First-principles data

ZnGeSbP (I212121); DFT (PBEsol); cell volume (16 atoms) 377.7 Å³
Cd2MgS3 (Cmc21); r2SCAN+D3(BJ); unit cell volume 577.5 Å³; number of atoms in the cell 24; volume per atom 24.06 Å³
FLaSe2 (Imma); r2SCAN+rVV10; volume of the conventional unit cell 403.4 Å³; number of formula units Z 4
MoO3Sn (P21/c); r2SCAN+rVV10; unit cell volume 1129 Å³; number of formula units Z 16
cadmium(II) sulfide (Cmc21); Stillinger-Weber (force field); unit cell volume 198.7 Å³; number of formula units Z 4; volume per atom 24.83 Å³
AgRb5Te3 (P-62m); PET-OMat-S (machine-learned potential); unit cell volume (Z = 1) 453.1 Å³; volume per atom 50.34 Å³
lutetium scandium oxide (P3m1); MACE-MPA-0 (machine-learned potential); volume of the conventional unit cell 59.98 Å³; number of formula units Z 1; volume per atom 12.00 Å³
CrCoGe (P63/mmc); PET-OMat-S (machine-learned potential); cell volume 73.00 Å³; number of atoms in the cell 6; volume per atom 12.17 Å³
GeN4Si2 (R3m); DFT (LDA); unit cell volume (hexagonal axes, 42 atoms) 364.8 Å³
quaternary Heusler CoMnRhSn; SOGGA11; unit cell volume (16 atoms) 241.6 Å³
Fe2Pd (Cmcm); DFT (r2SCAN); cell volume 158.9 Å³; number of atoms in the cell 12; volume per atom 13.24 Å³
MgO6Zn5 (P3m1); DFT (PBEsol); unit cell volume (Z = 1) 142.3 Å³; volume per atom 11.86 Å³
V2CuAl (I4/mmm); DFT (PBEsol); cell volume V (8 atoms) 102.7 Å³; volume per atom 12.84 Å³
CuP3Rb2S9 (P1); HSEsol; conventional cell volume 450.5 Å³; number of atoms in the cell 15
CN3Nb3Ti (P4/mmm); PET-OMat-S (machine-learned potential); unit-cell volume 86.66 Å³; number of atoms in the cell 8
tetragonal YC2 (I4/mmm); DFT (PBE); cell volume V 83.64 Å³; number of formula units Z 2
Au2Ti (I4/mmm); hybrid DFT (HSE06); cell volume V (6 atoms) 101.8 Å³; volume per atom 16.97 Å³
Au2Ba4S8Sr (I4/mmm); DFT (PBEsol); unit-cell volume (Z = 2) 781.2 Å³
galena (lead sulphide); PET-OMat-S (machine-learned potential); unit cell volume (Z = 4) 216.4 Å³; volume per atom 27.05 Å³
CGe6Si5 (P3m1); GFN1-xTB (tight binding); volume of the unit cell 258.0 Å³; number of formula units Z 1; volume per atom 21.50 Å³
BaNa4Te2 (Pm); r2SCAN+rVV10; cell volume (Z = 4) 1042 Å³
Pb2Zn2S3Se (P3m1); DFT (PBEsol); unit cell volume (8 atoms) 209.8 Å³; volume per atom 26.22 Å³
Ca3Mn4Sn13Tb4 (P4/m); DFT (PBE); volume of the conventional unit cell 606.5 Å³; number of formula units Z 1
Mg2O8Ti3 (P-1); PBE0; unit-cell volume (26 atoms) 272.2 Å³